With PET-MAD-S 1.6 (machine-learned potential), we obtain for Ga2AlSb3 (gallium aluminum antimonide) (P3m1) a unit cell volume of 174.7 Å³ and a number of formula units Z of 1.